DFT results

Within r2SCAN+rVV10, molybdenum ditelluride/antimony telluride bilayer is found to have an areal binding energy of 16.41 meV Å⁻², a vdW gap width of 3.679 Å and an interface dipole of -0.026 eV.
Within r²SCAN, Ca2Ir4AlGe3 (P-4m2) is found to have a calculated band-gap energy (incl. SOC) of 0.00 eV.
Within r2SCAN+rVV10, triclinic Sc(OH)I2·5H2O (P-1) is found to have an electron effective mass mn* (density of states) of 4.5 m0, a conduction band effective density of states Nc at room temperature of 2.4e+20 cm⁻³, an energy distance from the lowest conduction band to the next of 0.10 eV, a hole effective mass mp* of 14 m0, a hole density-of-states effective mass of 13 m0 and an effective DOS Nv (T = 300 K) of 1.1e+21 cm⁻³.
hexagonal aluminium antimonide (P6_3/mmc) was studied in TM, where its average band velocity magnitude at EF equals 8.549 10⁵ m/s and its energy relative to zinc blende equals 75.09 meV/atom.
Within HSE06, monoclinic ZnCu2Si2 (C2/m) is found to have a mean atomic volume of 14.9 Å3/atom.
Within r²SCAN, monoclinic Ti8CN3 (C2/m) is found to have a mean Ti Bader volume of 12.9 Å^3, a mean C Bader volume of 13.0 Å^3 and a mean N Bader volume of 11.4 Å^3.
a monoclinic Sn2MgAgTe4(100) slab (P2/m) (terminated by a half layer of AgMg over 2 Te) was studied in r2SCAN+rVV10, where its vacuum work function equals 4.45 eV.
non-crystalline SbSe (atomic ratio Sb:Se = 27:73) was studied in r2SCAN+rVV10 (remark: this method failed its lab check; its conductivities tend to be low), where its vibrational thermal conductivity at 100 K in the Allen–Feldman model equals 0.140 W m-1 K-1, its vibrational thermal conductivity at 150 K in the Allen–Feldman model equals 0.148 W m-1 K-1, its vibrational thermal conductivity at 200 K in the Allen–Feldman model equals 0.151 W m-1 K-1, its vibrational thermal conductivity at 250 K in the Allen–Feldman model equals 0.153 W m-1 K-1, its vibrational thermal conductivity at 400 K in the Allen–Feldman model equals 0.154 W m-1 K-1 and its vibrational thermal conductivity at 500 K in the Allen–Feldman model equals 0.155 W m-1 K-1.
Within r²SCAN, orthorhombic NiZr3O (Cmcm) (600 K) is found to have a frequency below which phonons contribute 50% of κL of 68 1/cm and a frequency below which phonons contribute 90% of κL of 147 1/cm.
orthorhombic Au3Ba2P (Pmm2) was studied in r²SCAN, where its total DOS at the Fermi energy calculated with SOC equals 0.34 per eV per atom.
The point defect C_N in triclinic MoSrN3 (P1) (1a site (0.65, 0.38, 0.68), in equilibrium with the host's decomposition products) was studied in r2SCAN with HSE06 band edges, where its formation energy at the VBM for charge state +3 equals -1.05 eV.
Within r²SCAN, Ca3Zn3In8 (Immm) is found to have a mean Ca Bader volume of 15.4 Å^3, a mean Zn Bader volume of 18.9 Å^3 and a mean In Bader volume of 28.9 Å^3.
hexagonal Al3NiTa2 (P6_3/mmc) was studied in PBEsol, where its c33 equals 365.8 GPa, its c44 equals 122.7 GPa, its isotropic Poisson ratio (VRH) equals 0.217, its polycrystalline longitudinal sound velocity equals 6.015 km/s, its speed of sound (shear waves, polycrystal) equals 3.616 km/s and its θD from the mean sound velocity equals 488.9 K.
tetragonal ThHfCl8 (I-4m2) (biaxial ε∥ = +1.5%, (110) plane) was studied in r²SCAN, where its lattice strain Δd/d0 of the (110) planes equals -1.266 %.
Within HSE06 + spin-orbit coupling, CB electrons in orthorhombic Mg3Rb4H10 (Cmce) is found to have a max. power factor/τ (Seebeck magnitude ≥ 100 μV/K, T = 300 K) of 9.3 ×10¹⁰ W/(m K² s).
Within PBEsol, paramontroseite VO2 (Pnma) (-1.2% biaxial strain in the (010) plane) is found to have a softest optical mode frequency at q = 0 (negative if unstable) of 41.83 1/cm.
Within r²SCAN, rhombohedral RhMgBa3O6 (R-3c) is found to have a square root of the c-axis mean-square displacement (MSD) of Ba at 298 K of 0.081 Å, a 298 K rms displacement ⟨u_⊥c²⟩^(1/2) of barium atoms of 0.079 Å, a square root of the c-axis mean-square displacement (MSD) of Mg at 298 K of 0.077 Å, a 298 K rms displacement ⟨u_⊥c²⟩^(1/2) of magnesium atoms of 0.087 Å, a square root of the c-axis mean-square displacement (MSD) of Rh at 298 K of 0.058 Å and a 298 K rms displacement ⟨u_⊥c²⟩^(1/2) of rhodium atoms of 0.062 Å.
B on C's site next to Si on C's site in 4H-SiC (P63mc) was studied in r²SCAN, where its (1+/0) level relative to the valence band maximum equals 0.59 eV and its (0/1−) level relative to the valence band maximum equals 1.05 eV.
monoclinic CuGeTeO6 (C2/c) was studied in r²SCAN, where its calculated minimum vertical gap between the valence and conduction bands equals 1.17 eV and its calculated band-gap energy (incl. SOC) equals 1.15 eV.
Within r²SCAN, Ag2CuTaTe4 (P-42m) is found to have a calculated minimum vertical gap between the valence and conduction bands of 1.81 eV.
tetragonal Co8FeCaSi4 (I4/mcm) was studied in r²SCAN, where its highest magnetic moment on any atom equals 2.59 Bohr magnetons, its magnetisation μ0M equals 0.80 T, its unsigned degree of spin polarisation at EF equals 52 % and its energy change from FM to the most stable non-FM ordering equals 12.4 meV per magnetic atom.
tetragonal Ru5MnZr2Si2 (P4/mbm) was studied in r²SCAN, where its mean atomic volume equals 15.1 Å3/atom.
Within r²SCAN, cubic ZnRuCoTa (F-43m) is found to have a mean atomic volume of 13.6 Å3/atom.
Within r²SCAN, a (11-20) slab of ScYRb2S4 (approximately 8 Å thick, with Cs on the outermost Rb sites) is found to have an E_vac − E_VBM of 4.37 eV.